Computed values

Eu2BN2I in C2/m
functional: r2SCAN
unit cell volume: 284.5 Å³
number of formula units Z: 2

CaYSi2 in Amm2
functional: r2SCAN
cell volume V: 179.9 Å³
number of formula units Z: 2
volume per atom: 22.49 Å³

SrYO2I in Cmcm
functional: HSE06
cell volume (20 atoms): 465.4 Å³

Ti3Cu2O in P4_132
functional: r2SCAN
cell volume V (Z = 4): 301.4 Å³

ordered Hg0.25Cd0.75O in Pmn2_1
functional: r2SCAN
volume of the unit cell (16 atoms): 265.1 Å³

Zn2InAsSe2 in Imm2
functional: r2SCAN+rVV10
cell volume: 292.6 Å³
number of formula units Z: 2

InAlSb2 in P3m1
functional: revPBE
unit-cell volume: 136.7 Å³
number of formula units Z: 1

Cu3InC in Pm-3m
functional: SevenNet-l3i5 (machine-learned potential)
volume of the unit cell: 66.21 Å³
number of atoms in the cell: 5

BaMgZn2Ga2 in P-3m1
functional: PET-OMat-S (machine-learned potential)
conventional cell volume: 137.7 Å³
number of formula units Z: 1
volume per atom: 22.95 Å³

CaNi in P6_3/mmc
functional: r2SCAN+rVV10
volume of the unit cell (8 atoms): 194.6 Å³

ordered Sn0.125Si0.375Ge0.5 in P-43m
functional: r2SCAN
unit cell volume: 184.5 Å³
number of atoms in the cell: 8

Cs2FeCrS4 in C2
functional: r2SCAN
cell volume V (Z = 2): 482.7 Å³
volume per atom: 30.17 Å³

Be2Hg8Se6Te3S in C2
functional: PET-OMAD-S (machine-learned potential)
unit cell volume: 1095 Å³
number of formula units Z: 2

M-YTaO4 in C2/c
functional: MS0
volume of the conventional unit cell: 296.5 Å³
number of formula units Z: 4

NbN in Fm-3m
functional: r2SCAN
conventional cell volume: 85.83 Å³
number of formula units Z: 4

SrAuBi in P-6m2
functional: HSE06
unit cell volume: 92.41 Å³
number of formula units Z: 1
volume per atom: 30.80 Å³